{"compound": "monoclinic ZnSnAsP", "space_group": "Cc", "method": "DFT (r2SCAN)", "bulk modulus [GPa]": 68}